Calculated properties

Compound & Symmetry & System & Method & Remark & Result \\
\hline
Mg3Cu5 & P4/mmm & - & r2SCAN & - & mean Bader charge on magnesium atoms 1.56 e; mean Bader charge on copper atoms -0.94 e \\
Ba$_2$S$_4$SnSr & No. 74 & - & r2SCAN+rVV10 & - & shortest Sn–S distance 3.01 Å; shortest Sr–S distance 3.02 Å; shortest Ba–S distance 3.14 Å \\
Pr3Zn11 & Immm & - & r2SCAN & - & resistivity at 300 K with current parallel to a 44 micro-ohm cm; ρ$_b$(300 K) 110 micro-ohm cm; ρ (I ∥ c) at 300 K 77 micro-ohm cm \\
Rh$_6$ScZr & No. 123 & - & HSE06 & - & theoretical electronic band gap 0.00 eV \\
MgO & Fm-3m & B on Mg's site, in the growth that favours it most & r2SCAN with HSE06 band edges & - & formation energy (charge 0, Fermi level at VBM) 4.74 eV; formation energy (charge -1, Fermi level at VBM) 11.02 eV \\
CaC2O4 & Pmna & - & r2SCAN & - & E above hull 70 meV per atom; cohesive energy E$_c$ 6.06 eV atom⁻¹; mass per unit volume 1.95 g cm⁻³ \\
Ti3WN6 & Cmc21 & temperature: 300, grain: 20, mass of: Ti, mass: 91.2 & Boltzmann equation in r2SCAN, with Ti's mass set to 91.2 & - & wave-like tunneling fraction of the lattice thermal conductivity at 300 K from the Boltzmann transport equation in r2SCAN with the mass of one element altered 11.67 %; Γ$_{4ph}$/Γ$_{total}$ of heat-carrying phonons at 300 K (r2SCAN, BTE, mass of one element changed) 3.6 %; mean free path above which phonons carry half of the heat at 300 K (Boltzmann transport equation, r²SCAN, altered mass for one element) 18.3 nm; κ$_{ph}$,a (300 K, r2SCAN BTE, modified mass for one atomic species) 5.51 W/(m·K); r2SCAN lattice thermal conductivity κ$_{lat}$ in the b direction at 300 K from the Boltzmann transport equation with one element's mass altered 2.30 W/(m·K); phonon thermal conductivity in the c direction at 300 K from the BTE with r2SCAN force constants and one element assigned a different mass 6.20 W/(m·K) \\
In$_2$Te$_4$V & No. 164 & - & r2SCAN + SOC & - & magnetocrystalline anisotropy constant -0.21 MJ/m³; E$_{MAE}$ -0.30 meV per magnetic atom \\
CrIn$_{12}$ & No. 204 & - & SevenNet-l3i5 (machine-learned potential) & not the ground state & bulk modulus 40 GPa \\
TiMnAs & Pnma & - & r2SCAN & - & shortest Mn–As distance 2.45 Å; shortest Ti–As distance 2.62 Å \\
F$_{24}$P$_7$Pt$_2$Sb & No. 160 & - & HSE06+D3 & - & mean atomic volume 16.7 Å³/atom \\
Fm-3m Ag(110) on Fddd RuAl2(001) & - & - & r2SCAN+rVV10 & - & minimum atom–atom distance between film and substrate 2.48 Å; interface dipole -0.39 eV \\
Na2V(CO3)(PO4) & P21 & - & r2SCAN+U & - & Weiss constant θ 1.3 K \\
Ta4C2N & R-3m & - & PBEsol & - & mean atomic volume 12.1 Å³/atom \\
As$_2$OYb$_4$ & No. 139 & - & PBE0 & 4f levels left out & theoretical E$_g$ (direct) 2.474 eV; median photon energy of the optical transitions 5.751 eV \\
AgF$_2$Hg & No. 139 & - & r2SCAN & - & total magnetic moment per atom 0.00 μ_B/atom \\
AlIn$_2$Pt$_3$Zr$_3$ & No. 38 & - & r2SCAN & - & unscreened Drude plasma energy 3.01 eV; smallest eigenvalue of the unscreened plasma frequency tensor 0.83 eV; lowest bulk plasmon energy 14.76 eV; solar absorptance at zero transmittance 45 %; T$_{vis}$ of a 10 nm film 17 %; width of the hyperbolic frequency range 0.43 eV \\
CrInMo$_2$O$_8$ & No. 164 & - & r2SCAN+U & - & electron effective mass for density of states calculations 2.8 m0; effective density of states in the conduction band at 300 K 1.2e+20 per cm³; separation between the lowest conduction band and the next one of the same spin 0.00 eV; hole eff. mass 5.6 m0; hole DOS mass m$_{dh}$ 5.3 m0; valence-band effective DOS at 300 K 3e+20 per cm³ \\
AsPb$_2$Pd$_3$ & No. 36 & - & r2SCAN & - & Pd 4d PDOS at E$_F$ (states/eV/Pd atom) 0.19; Pb 6s PDOS at E$_F$ (states/eV/Pb atom) 0.076; Pb 6p PDOS at E$_F$ (states/eV/Pb atom) 0.30; As 4s PDOS at E$_F$ (states/eV/As atom) 0.037; As 4p PDOS at E$_F$ (states/eV/As atom) 0.31 \\
Ga$_4$NiRu$_2$Sc & No. 166 & Mössbauer signal from 99Ru nuclei & r2SCAN & - & isomeric shift of ruthenium referred to Ru metal -0.43 mm/s; nuclear quadrupole coupling constant of ruthenium 0.06 mm/s; EFG V$_{zz}$ (Ru) 0.78 ×10²¹ V/m²; Ru-site field-gradient asymmetry parameter 0.00 \\
BaCl$_8$PaTl$_2$ & No. 47 & - & r2SCAN+rVV10 & - & Pa-projected spin moment magnitude from a calculation with spin-orbit coupling 0.86 μ_B \\
Ag$_6$Ga$_5$Zn & No. 12 & - & r2SCAN & - & mean Bader charge on silver atoms -0.15 e; mean Bader charge on zinc atoms 0.22 e; mean Bader charge on gallium atoms 0.13 e \\
BrCsO$_3$ & No. 160 & hole carriers & HSE06 + SOC & - & Seebeck coefficient (1e+18 cm⁻³ doping, 900 K) 774 μV K⁻¹; Seebeck coefficient (1e+19 cm⁻³ doping, 900 K) 576 μV K⁻¹; Seebeck coefficient (1e+20 cm⁻³ doping, 900 K) 380 μV K⁻¹; Seebeck coefficient (1e+21 cm⁻³ doping, 900 K) 197 μV K⁻¹ \\
Se$_{0.6}$Ge$_{0.25}$Sb$_{0.15}$ glass & - & - & r2SCAN+rVV10 & a learned potential made the glass; this method failed its lab check; its conductivities tend to be low & thermal conductivity (Allen-Feldman, 300 K) 0.158 W/(m·K); heat diffusivity at 300 K 0.120 mm²/s \\